DFT results

monoclinic Sm2MoO6; r2SCAN; rms vibrational amplitude of samarium along a single axis at T = 0 K: 0.031 Å; rms vibrational amplitude of molybdenum along a single axis at T = 0 K: 0.033 Å; rms vibrational amplitude of oxygen along a single axis at T = 0 K: 0.057 Å
tetragonal Sr4SnTe5 (I4); r2SCAN+rVV10; rms vibrational amplitude of strontium along a single axis at T = 0 K: 0.046 Å; rms vibrational amplitude of tin along a single axis at T = 0 K: 0.048 Å; rms vibrational amplitude of tellurium along a single axis at T = 0 K: 0.042 Å
monoclinic SrFe2(SO3)4 (P2/m); r2SCAN+U; rms vibrational amplitude of strontium along a single axis at T = 0 K: 0.044 Å; rms vibrational amplitude of iron along a single axis at T = 0 K: 0.042 Å; rms vibrational amplitude of sulfur along a single axis at T = 0 K: 0.045 Å; rms vibrational amplitude of oxygen along a single axis at T = 0 K: 0.063 Å
orthorhombic TlTeF5 (Pnma); r2SCAN+rVV10; rms vibrational amplitude of thallium along a single axis at T = 0 K: 0.045 Å; rms vibrational amplitude of tellurium along a single axis at T = 0 K: 0.041 Å; rms vibrational amplitude of fluorine along a single axis at T = 0 K: 0.076 Å
rhombohedral K3Ag3As2 (R-3m); r2SCAN+rVV10; rms vibrational amplitude of potassium along a single axis at T = 0 K: 0.068 Å; rms vibrational amplitude of silver along a single axis at T = 0 K: 0.046 Å; rms vibrational amplitude of arsenic along a single axis at T = 0 K: 0.047 Å
orthorhombic La2ThS5 (Pnma); r2SCAN; rms vibrational amplitude of lanthanum along a single axis at T = 0 K: 0.036 Å; rms vibrational amplitude of thorium along a single axis at T = 0 K: 0.030 Å; rms vibrational amplitude of sulfur along a single axis at T = 0 K: 0.052 Å
cubic Cr4Al13Si4 (F-43m); r2SCAN; rms vibrational amplitude of chromium along a single axis at T = 0 K: 0.036 Å; rms vibrational amplitude of aluminum along a single axis at T = 0 K: 0.054 Å; rms vibrational amplitude of silicon along a single axis at T = 0 K: 0.047 Å
rhombohedral K4CdP2 (R-3m); r2SCAN+rVV10; rms vibrational amplitude of potassium along a single axis at T = 0 K: 0.070 Å; rms vibrational amplitude of cadmium along a single axis at T = 0 K: 0.049 Å; rms vibrational amplitude of phosphorus along a single axis at T = 0 K: 0.063 Å
trigonal Cs2PtC2 (P-3m1); r2SCAN; rms vibrational amplitude of cesium along a single axis at T = 0 K: 0.052 Å; rms vibrational amplitude of platinum along a single axis at T = 0 K: 0.038 Å; rms vibrational amplitude of carbon along a single axis at T = 0 K: 0.065 Å
cubic FrOs2O6 (Fd-3m); r2SCAN; rms vibrational amplitude of francium along a single axis at T = 0 K: 0.041 Å; rms vibrational amplitude of osmium along a single axis at T = 0 K: 0.025 Å; rms vibrational amplitude of oxygen along a single axis at T = 0 K: 0.057 Å
Cu3Au-type ZrIr3; r2SCAN; rms vibrational amplitude of zirconium along a single axis at T = 0 K: 0.032 Å; rms vibrational amplitude of iridium along a single axis at T = 0 K: 0.026 Å
Ba3Sb2P (P-62m); r2SCAN+rVV10; rms vibrational amplitude of barium along a single axis at T = 0 K: 0.041 Å; rms vibrational amplitude of antimony along a single axis at T = 0 K: 0.043 Å; rms vibrational amplitude of phosphorus along a single axis at T = 0 K: 0.058 Å